Computed values

VSbF2 (C2/m) / r2SCAN+U+rVV10 / average atomic basin volume of vanadium from Bader analysis: 10.7 Å^3 / average atomic basin volume of antimony from Bader analysis: 35.3 Å^3 / average atomic basin volume of fluorine from Bader analysis: 13.9 Å^3
Br4Cl2K2Pu (C2/m) / r2SCAN+U / average atomic basin volume of potassium from Bader analysis: 24.2 Å^3 / average atomic basin volume of plutonium from Bader analysis: 18.6 Å^3 / average atomic basin volume of bromine from Bader analysis: 41.8 Å^3 / average atomic basin volume of chlorine from Bader analysis: 35.8 Å^3
AuGe4K3 (Pmmn) / DFT (r2SCAN) / average atomic basin volume of potassium from Bader analysis: 24.2 Å^3 / average atomic basin volume of gold from Bader analysis: 31.5 Å^3 / average atomic basin volume of germanium from Bader analysis: 34.8 Å^3
Br5Hg2K2 (C2/m) / r2SCAN+rVV10 / average atomic basin volume of potassium from Bader analysis: 22.4 Å^3 / average atomic basin volume of mercury from Bader analysis: 25.8 Å^3 / average atomic basin volume of bromine from Bader analysis: 38.6 Å^3